Computed values

NaNbO<sub>3</sub>/NaSbO<sub>3</sub> heterojunction, strained to LSAT (001); a dielectric-dependent hybrid + spin-orbit coupling; ΔE<sub>v</sub> (first layer relative to the second layer) 0.682 eV; calculated energy gap of the first layer 3.54 eV; calculated energy gap of the second layer 3.63 eV
Zn0.5625Cd0.4375S0.75Te0.25/Ge on GaAs(110); HSE06 + spin-orbit coupling; ΔE<sub>v</sub> (first layer relative to the second layer) -1.225 eV; calculated energy gap of the first layer 1.769 eV; calculated energy gap of the second layer 0.711 eV
β-AlGaO<sub>3</sub>/β-AlIn<sub>0.25</sub>Ga<sub>0.75</sub>O<sub>3</sub> heterojunction, strained to β-AlGaO<sub>3</sub> (−201); a dielectric-dependent hybrid + spin-orbit coupling (remark: this method failed a lab check: barrier for holes); ΔE<sub>v</sub> (first layer relative to the second layer) -0.223 eV
KTa<sub>0.5</sub>Nb<sub>0.5</sub>O<sub>3</sub>/K<sub>0.5</sub>Na<sub>0.5</sub>NbO<sub>3</sub> heterojunction, strained to SrTiO<sub>3</sub> (001); a dielectric-dependent hybrid + spin-orbit coupling; ΔE<sub>v</sub> (first layer relative to the second layer) -0.117 eV; calculated energy gap of the first layer 3.378 eV; calculated energy gap of the second layer 3.110 eV
β-Al<sub>0.25</sub>Ga<sub>1.75</sub>O<sub>3</sub>/β-Al<sub>0.75</sub>In<sub>0.25</sub>GaO<sub>3</sub> heterojunction, strained to β-Ga<sub>2</sub>O<sub>3</sub> (010); a dielectric-dependent hybrid + spin-orbit coupling (remark: this method failed a lab check: barrier for holes); ΔE<sub>v</sub> (first layer relative to the second layer) 0.046 eV
Si0.0625Ge0.84375Sn0.09375/In0.0625Al0.625Ga0.3125As on Ge(110); HSE06 + spin-orbit coupling; ΔE<sub>v</sub> (first layer relative to the second layer) 1.118 eV; calculated energy gap of the first layer 0.433 eV; calculated energy gap of the second layer 1.867 eV
LaScO<sub>3</sub>/PbZr<sub>0.5</sub>Ti<sub>0.5</sub>O<sub>3</sub> heterojunction, strained to PbZr<sub>0.5</sub>Ti<sub>0.5</sub>O<sub>3</sub> (001); a dielectric-dependent hybrid + spin-orbit coupling; ΔE<sub>v</sub> (first layer relative to the second layer) -0.988 eV; calculated energy gap of the first layer 6.184 eV; calculated energy gap of the second layer 3.160 eV
In<sub>0.3125</sub>Al<sub>0.6875</sub>As<sub>0.3125</sub>P<sub>0.375</sub>Sb<sub>0.3125</sub>/InP heterojunction, strained to InP (001); HSE06 + spin-orbit coupling; ΔE<sub>v</sub> (first layer relative to the second layer) 0.328 eV; calculated energy gap of the first layer 1.588 eV; calculated energy gap of the second layer 1.384 eV
In0.5Ga0.5P/Ge on GaAs(110); HSE06 + spin-orbit coupling; ΔE<sub>v</sub> (first layer relative to the second layer) -1.000 eV; calculated energy gap of the first layer 1.945 eV; calculated energy gap of the second layer 0.711 eV
KTaO<sub>3</sub>/YInO<sub>3</sub> heterojunction, strained to YInO<sub>3</sub> (001); a dielectric-dependent hybrid + spin-orbit coupling; ΔE<sub>v</sub> (first layer relative to the second layer) -0.137 eV; calculated energy gap of the first layer 3.73 eV; calculated energy gap of the second layer 4.80 eV
Sr<sub>0.5</sub>Pb<sub>0.5</sub>TiO<sub>3</sub>/LaAl<sub>0.5</sub>Sc<sub>0.5</sub>O<sub>3</sub> heterojunction, strained to BaTiO<sub>3</sub> (001); a dielectric-dependent hybrid + spin-orbit coupling; ΔE<sub>v</sub> (first layer relative to the second layer) 1.01 eV; calculated energy gap of the first layer 2.62 eV; calculated energy gap of the second layer 6.23 eV
K<sub>0.5</sub>Ag<sub>0.5</sub>NbO<sub>3</sub>/BaTiO<sub>3</sub> heterojunction, strained to K<sub>0.5</sub>Ag<sub>0.5</sub>NbO<sub>3</sub> (001); a dielectric-dependent hybrid + spin-orbit coupling; ΔE<sub>v</sub> (first layer relative to the second layer) 0.0492 eV; calculated energy gap of the first layer 2.73 eV; calculated energy gap of the second layer 3.20 eV
La0.5Bi0.5InO3/PbHfO3 on SrZr0.75Ge0.25O3(001); a dielectric-dependent hybrid + spin-orbit coupling; ΔE<sub>v</sub> (first layer relative to the second layer) -0.126 eV; calculated energy gap of the first layer 4.018 eV; calculated energy gap of the second layer 3.416 eV
β-In0.25Ga1.75O3/β-Al0.25In0.25Ga1.5O3 on β-Ga2O3(−201); a dielectric-dependent hybrid + spin-orbit coupling (remark: this method failed a lab check: barrier for holes); ΔE<sub>v</sub> (first layer relative to the second layer) 0.0255 eV
ZnO/Mg0.125Cd0.125Zn0.75O on GaN(10−10); HSE06 + spin-orbit coupling (remark: this method failed a lab check: barrier for holes); ΔE<sub>v</sub> (first layer relative to the second layer) 0.0439 eV
Al<sub>0.125</sub>Ga<sub>0.875</sub>As<sub>0.5625</sub>P<sub>0.4375</sub>/ZnS<sub>0.375</sub>Se<sub>0.25</sub>Te<sub>0.375</sub> heterojunction, strained to Ge (110); HSE06 + spin-orbit coupling; ΔE<sub>v</sub> (first layer relative to the second layer) 0.260 eV; calculated energy gap of the first layer 1.731 eV; calculated energy gap of the second layer 2.086 eV